Mn3GeC (No. 221)
functional: PBE
unit cell volume: 54.78 Å³
number of formula units Z: 1

ordered Sr0.5Ca0.5NiH3 (No. 123)
functional: r2SCAN
unit cell volume: 91.60 Å³
number of atoms in the cell: 10
volume per atom: 9.160 Å³

NaYSi2O6 (C2/c)
functional: r2SCAN
unit cell volume: 1472 Å³
number of formula units Z: 12

Ga3AsTe3 (Cm)
functional: r2SCAN+rVV10
unit cell volume: 396.3 Å³
number of formula units Z: 2
volume per atom: 28.31 Å³